DFT (r2SCAN) gives monoclinic Mg7P2O16H8 (space group #14) an energy above the convex hull of 0.0 meV per atom, a cohesive energy per atom of 4.79 eV/atom and a crystallographic density Dx of 2.83 g cm⁻³. r2SCAN+rVV10 predicts that triclinic NaN2O8 (space group #2) has an energy above the convex hull of 65 meV per atom, a cohesive energy per atom of 3.54 eV/atom and a crystallographic density Dx of 2.19 g cm⁻³.